Computed values

[DFT-PBEsol] 2H-carborundum: unit cell volume = 41.65 Å³, number of atoms in the cell = 4